Task: estimate the revM06 result for Ra2Mg4Se3S3 (C2, no. 5) (remark: doubtful: it includes the strain energy of another functional's geometry).
Answer: energy of mixing from RaMg2S3 and RaMg2Se3 in the Immm structure 0.993 meV/atom